Simulation summary

Calculations on the point defect Te_Mo in cubic perovskite BaMoO3 (Pm-3m) (on 1 of 8 sublattice sites) with r²SCAN (remark: doubtful: the cell's symmetry or starting geometry may have kept it from a lower structure) yield an avg. dopant–NN distance (6 neighbors) of 2.097 Å.